DFT results

Ir5PdV2 (space group Amm2, orthorhombic)
functional: r2SCAN meta-GGA
CIELAB lightness L*: 85
CIELAB a*: 0.00
CIELAB yellow-blue coordinate b*: -2
chroma in the CIE L*a*b* colour space: 2

CuWO4 (space group P-1)
functional: r2SCAN+U
E_form: -1.70 eV per atom

brookite (O2Ti), oxygen self-interstitial
functional: r2SCAN with HSE06 band edges
remark: further charges may be stable
number of singly occupied orbitals in the +4 charge state: 0.00
number of singly occupied orbitals in the +3 charge state: 1
number of singly occupied orbitals in the +2 charge state: 0.00
number of singly occupied orbitals in the 0 charge state: 0.00
number of singly occupied orbitals in the -2 charge state: 0.00

Cr2K2S6V (space group C2/m, monoclinic)
functional: r2SCAN meta-GGA
magnetization M: 0.64 μ_B/atom

Ca3Ge4 (space group P63/m, hexagonal), germanium-site indium, 6h position, fractional coordinates 0.37, 0.06, 0.25
functional: DD-RSH-CAM
ε(0/−1) − Ev: 0.35 eV
Ec − ε(0/−1): 0.24 eV

CoNiO6Y2 (space group P21/c, monoclinic)
functional: r2SCAN+U
average Bader charge of Y: 2.25 e
average Bader charge of Ni: 1.34 e
average Bader charge of Co: 1.64 e
average Bader charge of O: -1.25 e

BaCl6HgRb2 (space group P21/c, monoclinic)
functional: r2SCAN+rVV10
calculated lowest direct bandgap: 3.68 eV
calculated band gap in the presence of spin-orbit coupling: 3.41 eV

KMn3AlO8 (space group Cm)
functional: r2SCAN+U shifted to the HSE06 gap
n (λ = 589 nm, E at 56° to a): 2.36
principal index of refraction at λ = 589 nm with vibration direction 11° from c: 2.44
refractive index nb at 589 nm: 2.52

C14H9ClN4O5S (space group P-1, triclinic)
functional: r2SCAN+rVV10
average Bader charge of C: 0.23 e
average Bader charge of H: 0.21 e
average Bader charge of O: -0.64 e
average Bader charge of N: -0.47 e
average Bader charge of S: 0.07 e
average Bader charge of Cl: -0.17 e

Mg9Sc2Sr (space group R-3m, rhombohedral)
functional: r2SCAN meta-GGA
magnetization M: 0.06 μ_B/atom

Hf2SnO2 (space group I4/mmm)
functional: r2SCAN meta-GGA
E_form: -2.29 eV per atom

C4H9NO3 (space group P212121)
functional: r2SCAN+rVV10
hole eff. mass (c direction): 1.5 m_0
effective mass of holes in the a direction: 2.8 m_0
hole effective mass along [010]: 38 m_0